DFT results

triclinic PaBr₃ in P1̄, #2 by r2SCAN+rVV10 -> in-plane me* 2.9 mₑ, electron DOS mass mde 1.6 mₑ, effective density of states for electrons at T = 300 K 4.9e+19 per cm³, energy separation to the next conduction band of the same spin 0.14 eV, E_CBM(opposite spin) − E_CBM 0.58 eV, effective mass of a hole (m*h) 4.1 mₑ
Pb2(HF2)(PF6)F2 in P-1 by r2SCAN+rVV10 -> in-plane me* 1.1 mₑ, electron DOS mass mde 1.9 mₑ, effective density of states for electrons at T = 300 K 6.6e+19 per cm³, energy separation to the next conduction band 0.33 eV, effective mass of a hole (m*h) 3.7 mₑ, hole mass mh along the layers 2.9 mₑ